Simulation summary

Formula & Symmetry & System & Method & Result & measured \\
\hline
monoclinic SnFeCsS₄ & #8 & - & r2SCAN linear response, mean field & T_N^MFA (linear response) 1043 K & - \\
tetragonal Al₈Mn₄Lu & #139 & transition: Néel & r2SCAN linear response & T_N^MFA (linear response) 1094 K; Weiss constant θ from linear-response Jij -879 K; magnon bandwidth from linear-response theory 353 meV; spin-wave velocity (linear response) 120.7 km s⁻¹ & Curie-Weiss temperature = 10 K (ThMn12 type) \\
monoclinic CoCsO₂ & #5 & - & r2SCAN linear response, mean field & T_N^MFA (linear response) 706 K & - \\
tetragonal CoRbF₄ & #123 & transition: Néel & PBE+U linear response, mean field & T_N^MFA (linear response) 520 K & - \\